monoclinic MnFeSe2F2 [Pm, No. 6] was studied in rev-vdW-DF2 (remark: another spin order may be lower), where its total spin moment equals 6.57 μB per formula unit.

monoclinic Mg2Cr(PO4)2 [P21/c, No. 14] was studied in r2SCAN+U (remark: the magnetic order is undecided), where its net moment per formula unit equals 4.00 μB.